* trigonal LaRhBiO₆ (P312): PBEsol+U (remark: another spin order may be lower) magnetic moment 1.04 μB/formula unit
* orthorhombic Mo₃Tc₂Si₃ (Ibam): DFT-r2SCAN magnetic moment 0.00 μB/formula unit
* orthorhombic Mn₂FeB₄ (Immm): DFT-r2SCAN magnetic moment 7.30 μB/formula unit
* BePO2N (Cc): DFT-r2SCAN magnetic moment 0.00 μB/formula unit
* scheelite-type lanthanum orthoarsenate: DFT-r2SCAN magnetic moment 0.00 μB/formula unit
* SrAlSiH (P3m1): DFT-r2SCAN magnetic moment 0.00 μB/formula unit
* orthorhombic MgFe₂Al₂O₆ (Pnnm): DFT-r2SCAN magnetic moment 0.00 μB/formula unit
* tetragonal SrMgBi₂ (I4/mmm): r2SCAN+rVV10 magnetic moment 0.00 μB/formula unit
* TaNiB2 (Pnma): DFT-r2SCAN magnetic moment 0.00 μB/formula unit
* rhombohedral Sc₃S₂ (R3̄m): r2SCAN+rVV10 magnetic moment 0.98 μB/formula unit
* monoclinic Cr₂SiOSe₄ (C2/m): r2SCAN+rVV10 magnetic moment 0.00 μB/formula unit
* orthorhombic Y₂PtSe (Cmcm): optB86b-vdW magnetic moment 0.00 μB/formula unit